DFT results

At the r2SCAN level, CPbSiSn (Pmm2) shows a cell volume per atom of 21.6 Å³ per atom.